r²SCAN+U shifted to the HSE06 gap run on tetragonal FeHfSbO6 in P42nm finished: refractive index extrapolated to infinite wavelength = 2.06, optical dielectric constant = 4.23, refractive index at a wavelength of 589 nm = 2.11, optical birefringence (λ → ∞) = 0.106, birefringence Δn at 589 nm = 0.110, reciprocal dispersive power = 25
r²SCAN+rVV10 shifted to the HSE06 gap run on orthorhombic SrBi2Te4 in Cmcm finished: refractive index extrapolated to infinite wavelength = 4.14, optical dielectric constant = 17.2, refractive index at a wavelength of 589 nm = 5.61, optical birefringence (λ → ∞) = 0.448, birefringence Δn at 589 nm = 0.102, photon energy at which the direct absorption coefficient reaches 1 μm⁻¹ = 1.25 eV
r²SCAN+U shifted to the HSE06 gap run on tetragonal CsKMnF4 in I4mm finished: refractive index extrapolated to infinite wavelength = 1.49, optical dielectric constant = 2.23, refractive index at a wavelength of 589 nm = 1.50, optical birefringence (λ → ∞) = 0.000, birefringence Δn at 589 nm = 0.000, reciprocal dispersive power = 74
r²SCAN+rVV10 shifted to the HSE06 gap run on monoclinic CaCl2·4H2O in P21/c finished: refractive index extrapolated to infinite wavelength = 1.52, optical dielectric constant = 2.32, refractive index at a wavelength of 589 nm = 1.53, optical birefringence (λ → ∞) = 0.044, birefringence Δn at 589 nm = 0.045, reciprocal dispersive power = 59
r²SCAN shifted to the HSE06 gap run on rhombohedral Y3RuO6 in R-3 finished: refractive index extrapolated to infinite wavelength = 2.15, optical dielectric constant = 4.64, refractive index at a wavelength of 589 nm = 2.25, optical birefringence (λ → ∞) = 0.119, birefringence Δn at 589 nm = 0.149, photon energy at which the direct absorption coefficient reaches 1 μm⁻¹ = 2.35 eV
r²SCAN shifted to the HSE06 gap run on BiMoO4Br in C2/m finished: refractive index extrapolated to infinite wavelength = 2.17, optical dielectric constant = 4.70, refractive index at a wavelength of 589 nm = 2.25, optical birefringence (λ → ∞) = 0.200, birefringence Δn at 589 nm = 0.231, reciprocal dispersive power = 19
r²SCAN+rVV10 shifted to the HSE06 gap run on CsCu2Br2Cl in Cmcm finished: refractive index extrapolated to infinite wavelength = 1.87, optical dielectric constant = 3.48, refractive index at a wavelength of 589 nm = 1.91, optical birefringence (λ → ∞) = 0.024, birefringence Δn at 589 nm = 0.024, reciprocal dispersive power = 29
r²SCAN shifted to the HSE06 gap run on tetragonal beryllium sulfate in I-4 finished: refractive index extrapolated to infinite wavelength = 1.55, optical dielectric constant = 2.39, refractive index at a wavelength of 589 nm = 1.56, optical birefringence (λ → ∞) = 0.010, birefringence Δn at 589 nm = 0.010, reciprocal dispersive power = 96
r²SCAN+rVV10 shifted to the HSE06 gap run on C14H17NO2 in P21 finished: refractive index extrapolated to infinite wavelength = 1.71, optical dielectric constant = 2.92, refractive index at a wavelength of 589 nm = 1.74, optical birefringence (λ → ∞) = 0.183, birefringence Δn at 589 nm = 0.205, reciprocal dispersive power = 34
r²SCAN shifted to the HSE06 gap run on monoclinic La3Re2O10 in C2/m finished: refractive index extrapolated to infinite wavelength = 2.54, optical dielectric constant = 6.47, refractive index at a wavelength of 589 nm = 2.10, optical birefringence (λ → ∞) = 0.424, birefringence Δn at 589 nm = 0.458, photon energy at which the direct absorption coefficient reaches 1 μm⁻¹ = 1.42 eV
r²SCAN shifted to the HSE06 gap run on BaSeF6 in R-3m finished: refractive index extrapolated to infinite wavelength = 1.71, optical dielectric constant = 2.94, refractive index at a wavelength of 589 nm = 1.74, optical birefringence (λ → ∞) = 0.034, birefringence Δn at 589 nm = 0.031, reciprocal dispersive power = 32
r²SCAN+rVV10 shifted to the HSE06 gap run on Ba11Cd6Sb12 in C2/m finished: refractive index extrapolated to infinite wavelength = 3.38, optical dielectric constant = 11.4, refractive index at a wavelength of 589 nm = 4.14, optical birefringence (λ → ∞) = 0.213, birefringence Δn at 589 nm = 0.169, photon energy at which the direct absorption coefficient reaches 1 μm⁻¹ = 1.01 eV
r²SCAN shifted to the HSE06 gap run on orthorhombic LiCe2GaS5 in Cmc21 finished: refractive index extrapolated to infinite wavelength = 2.40, optical dielectric constant = 5.77, refractive index at a wavelength of 589 nm = 2.55, optical birefringence (λ → ∞) = 0.093, birefringence Δn at 589 nm = 0.194, photon energy at which the direct absorption coefficient reaches 1 μm⁻¹ = 2.29 eV
r²SCAN+rVV10 shifted to the HSE06 gap run on monoclinic C5H18Cl3N5O3RuS in P21 finished: refractive index extrapolated to infinite wavelength = 1.77, optical dielectric constant = 3.12, refractive index at a wavelength of 589 nm = 1.81, optical birefringence (λ → ∞) = 0.265, birefringence Δn at 589 nm = 0.312, reciprocal dispersive power = 24
r²SCAN+rVV10 shifted to the HSE06 gap run on C28H36O2S4Si2 in P-1 finished: refractive index extrapolated to infinite wavelength = 2.71, optical dielectric constant = 7.33, refractive index at a wavelength of 589 nm = 1.68, optical birefringence (λ → ∞) = 2.016, birefringence Δn at 589 nm = 0.844, photon energy at which the direct absorption coefficient reaches 1 μm⁻¹ = 0.67 eV
r²SCAN shifted to the HSE06 gap run on LaCuO3 in Pbcm finished: refractive index extrapolated to infinite wavelength = 2.32, optical dielectric constant = 5.40, refractive index at a wavelength of 589 nm = 2.55, optical birefringence (λ → ∞) = 0.424, birefringence Δn at 589 nm = 0.609, photon energy at which the direct absorption coefficient reaches 1 μm⁻¹ = 2.67 eV